First-principles data

Ag2CdSnSe4 [I-42m], P substituting for Se, 1 in 20
functional: r2SCAN
net spin magnetization integrated over the cell: 1 Bohr magnetons
largest local magnetic moment (spin contribution): 0.280 Bohr magnetons

Ga4Al2N5P [Cm], C substituting for P, 1 in 6
functional: optPBE-vdW
remark: doubtful
net spin magnetization integrated over the cell: 0.335 Bohr magnetons
largest local magnetic moment (spin contribution): 0.075 Bohr magnetons

Bi₂FeAlO₆ [R-3], neutral Bi vacancy (V(Bi)), calculated in a cell of 40 atoms
functional: MVS
remark: not the ground state; doubtful: the moment doesn't fit the electron count, so bands are partly filled on this k-mesh
net spin magnetization integrated over the cell: 17.14 Bohr magnetons
largest local magnetic moment (spin contribution): 4.072 Bohr magnetons

GaP, Se replacing Ga (Se(Ga)), 6.25% Se-doped
functional: LDA
net spin magnetization integrated over the cell: 1 Bohr magnetons
largest local magnetic moment (spin contribution): 0.169 Bohr magnetons